ZrNb₁₃N (#123), (1 1 0) face by r2SCAN meta-GGA -> surface energy σ 2.20 J/m²
PbLa10S16 (P-4), (100) surface by r2SCAN meta-GGA -> surface energy σ 0.68 J/m²
Y₄CuIn (#11), (1 1 0) face, 8.3 Å film by HISS (remark: doubtful: it includes the strain energy of another functional's geometry) -> surface energy σ 1.14 J/m²
InSn₂Te₂Se (#44), (1 4 1) face by r2SCAN meta-GGA -> surface energy σ 0.21 J/m²
LuHf₂Pt₃Sn₂Bi (#20), (3 0 1) face by r2SCAN meta-GGA -> surface energy σ 1.66 J/m²
VCrFe₂ (#216), (1 1 0) face, 8.0 Å film by MACE-MPA-0 (machine-learned potential) -> surface energy σ 2.66 J/m²
YMoC₂ (#62), (1 0 1) face by DFT (PBEsol) -> surface energy σ 1.78 J/m²
Ta₂NbRu₃ (#123), (1 1 0) face, 8.6 Å film by r2SCAN meta-GGA -> surface energy σ 2.39 J/m²
Mn₂Co₃Si (#164), (10-13) face by r2SCAN meta-GGA -> surface energy σ 2.59 J/m²
Cs2NiH4 (I4/mmm), (100) surface, 6.1 Å film by HSE06 hybrid DFT -> surface energy σ 0.17 J/m²
PaFe₂Al (#225), (3 3 1) face by r2SCAN meta-GGA (remark: perhaps lowered by a distortion) -> surface energy σ 1.47 J/m²
AgPtRhO4 (Imma), (001) surface by r2SCAN meta-GGA (remark: may be polar) -> surface energy σ 1.37 J/m²
C₂ONSF (#29), (1 0 3) face by r²SCAN+rVV10 -> surface energy σ 0.14 J/m²
τ-Ti₃Co₂₀B₆, (1 1 1) face by r2SCAN meta-GGA -> surface energy σ 2.63 J/m²
Li₆Nb₄Mn₅H₃₀ (#12), (0 1 1) face by r2SCAN meta-GGA -> surface energy σ 0.73 J/m²
InGa2B2P5 (R3m), (11-20) surface, 3.6 Å film by DFT-LDA (remark: doubtful: it includes the strain energy of another functional's geometry) -> surface energy σ 0.53 J/m²
Gd₃InN (#221), (1 0 0) face by r2SCAN meta-GGA -> surface energy σ 1.13 J/m²
Y₆CSe₃S₂ (#12), (0 1 0) face, 5.8 Å film by r2SCAN meta-GGA -> surface energy σ 1.01 J/m²
LiYF₄ (#88), (0 0 1) face, 5.3 Å film by DFT (PBEsol) -> surface energy σ 0.69 J/m²
Co2SbO6 (P-31m), (10-12) surface by r²SCAN+rVV10 -> surface energy σ 1.70 J/m²
Pd₃Ni₄ (#160), (11-20) face, 3.9 Å film by PET-OMat-S (machine-learned potential) -> surface energy σ 1.78 J/m²
Pb₃Cd₂O₈ (#186), (10-13) face by r2SCAN meta-GGA (remark: perhaps lowered by a distortion) -> surface energy σ 0.82 J/m²
Sc4Hf3ZrFe16 (R3m), (11-20) surface by r2SCAN meta-GGA -> surface energy σ 2.43 J/m²
ScTa₂C₃ (#71), (1 3 0) face by r2SCAN meta-GGA -> surface energy σ 1.64 J/m²